Computed values

Formula, Symmetry, Functional, E_exfol [meV/Å²]
AlSe, "R3m, No. 160", r2SCAN+rVV10, 14.3